First-principles data

Q: What does r2SCAN give for ErNi4P2 (space group P4_2/mnm, #136)?
A: The volume of the conventional unit cell (Z = 2) is 175.6 Å³ and the volume per atom is 12.54 Å³.